Cr2TcAsO6 (space group P1) / r2SCAN+U / Curie transition temperature: 291 K / T_MFA: 507 K / θ_CW: -524 K / magnon energy bandwidth: 128 meV / spin stiffness D: 244 meV Å² / exchange stiffness A: 3.4 pJ/m
Ni1.5Mn1.5V2O8 (space group Cmce), random alloy / HSE06 hybrid DFT / computed bandgap: 2.9 eV
SnS (space group P-1) / r2SCAN+rVV10 / computed band gap energy E_g of the free-standing monolayer: 1.89 eV / computed monolayer band gap with spin-orbit coupling: 1.87 eV
tetragonal BaBe2N2 (space group #140) / r2SCAN meta-GGA / mean net atomic charge of Ba from Bader analysis: 1.40 e / mean net atomic charge of Be from Bader analysis: 1.69 e / mean net atomic charge of N from Bader analysis: -2.39 e
3R-gallium selenide, +1% uniaxial strain along [11-20] / rev-vdW-DF2 / m_e*: 0.09 m_e; vs lab value: unstrained GaSe (hexagonal, P63/mmc): electron mass 0.5 m_e (in the basal plane)
Ag3Cu4 (space group I4mm), Zn substituting for Cu (site 2 of 4), 12.5% Zn / DFT (PBEsol) / DOS near E_F (about ±0.4 eV): 0.293 states/eV per atom
orthorhombic Ag2CdSiS4 (space group #31), Si 2p3/2 core-level photoemission / HSE06 hybrid DFT / binding energy relative to the valence band maximum: 100.34 eV
trigonal MgRu2O6 (space group #162), at 300 K / r2SCAN meta-GGA / κ_L ∥ a (within one 100 nm grain): 4.3 W/(m K) / lattice thermal conductivity κ_L of an individual 100 nm crystallite along the b axis: 4.3 W/(m K) / phonon thermal conductivity in the c direction inside one 100 nm grain: 2.6 W/(m K)